Calculated properties

Calculations on GaAlNP (Pmm2) with DFT-PBE yield a unit cell volume (Z = 1) of 62.05 Å³.
Calculations on NaAuCo$_2$O$_3$ (P2$_1$2$_1$2$_1$) with PBE+U yield a unit cell volume (Z = 4) of 395.9 Å³ and a volume per atom of 14.14 Å³.
With DFT-r2SCAN, we obtain for PbSnCdSe$_3$ (P2$_1$/m) a unit cell volume of 367.0 Å³, a number of formula units Z of 2 and a volume per atom of 30.58 Å³.
Calculations on Cu$_7$Pb (Fm-3m) with DFT-HSE06 yield a unit cell volume of 440.8 Å³ and a number of formula units Z of 4.
With DFT-r2SCAN, we obtain for Al$_4$GeC$_2$ (Pnma) a unit cell volume (Z = 4) of 418.0 Å³ and a volume per atom of 14.93 Å³.
Calculations on perovskite sodium zinc fluoride with DFT-HSE06 yield a unit cell volume (20 atoms) of 237.4 Å³.
Calculations on Ca7ZnMn8Te8O48 (P312) with r²SCAN+U yield a unit cell volume (Z = 1) of 878.4 Å³ and a volume per atom of 12.20 Å³.
Calculations on YZrLi$_2$ (Fm-3m) with DFT-PBEsol yield a unit cell volume (16 atoms) of 341.7 Å³.
Calculations on Zn$_3$S$_2$Te (P3m1) with PET-OMAD-S+D3(BJ) (machine-learned potential) yield a unit cell volume (6 atoms) of 127.8 Å³ and a volume per atom of 21.29 Å³.
With r²SCAN+rVV10, we obtain for Y8Sn3SbTe4 (R-3m) a unit cell volume (hexagonal axes, 48 atoms) of 1428 Å³.
With DFT-PBE, we obtain for hexagonal NaCo3Ge2 (P6/mmm) a unit cell volume of 87.48 Å³, a number of atoms in the cell of 6 and a volume per atom of 14.58 Å³.
Calculations on orthorhombic Cs2LiAsS4 (Fddd) with r²SCAN+rVV10 yield a unit cell volume of 1932 Å³ and a number of atoms in the cell of 64.
With rVV10, we obtain for Pt2SOTe2 (Cm) a unit cell volume (Z = 2) of 236.8 Å³.
Calculations on Al$_2$Ga$_2$SbAs$_3$ (R3m) with SevenNet-0+D3(BJ) (machine-learned potential) yield a unit cell volume (hexagonal axes, 24 atoms) of 582.6 Å³.
Calculations on SnHf$_2$SiO$_8$ (Imm2) with DFT-PBEsol yield a unit cell volume of 268.0 Å³ and a number of atoms in the cell of 24.
With DFT-PBE, we obtain for Na$_3$Co$_4$S$_8$ (P-3m1) a unit cell volume (15 atoms) of 260.2 Å³ and a volume per atom of 17.35 Å³.
With DFT-r2SCAN, we obtain for Cd2GeSiAs4 (I-42m) a unit cell volume of 395.3 Å³ and a number of atoms in the cell of 16.
With MACE-MPA-0 (machine-learned potential), we obtain for Ni$_4$GeSi$_3$ (Pm) a unit cell volume of 99.77 Å³, a number of formula units Z of 1 and a volume per atom of 12.47 Å³.
With DFT-PBEsol, we obtain for SrSiN2 (I-42d) a unit cell volume of 208.0 Å³ and a number of atoms in the cell of 16.
Calculations on vacancy-ordered double perovskite Cs2SnCl6 (Fm-3m) with DFT-PBE yield a unit cell volume of 1260 Å³ and a number of formula units Z of 4.
With DFT-PBE, we obtain for Sc$_2$Pt (Fddd) a unit cell volume of 997.9 Å³ and a number of formula units Z of 16.
Calculations on Cd$_2$HgZn$_3$S$_6$ (P3m1) with DFT-r2SCAN yield a unit cell volume (12 atoms) of 270.0 Å³.
With r²SCAN+rVV10, we obtain for CdICl (P2$_1$/m) a unit cell volume (Z = 2) of 189.1 Å³.
With DFT-r2SCAN, we obtain for Co$_2$Ni$_7$H$_3$ (P-31m) a unit cell volume (Z = 1) of 101.0 Å³ and a volume per atom of 8.420 Å³.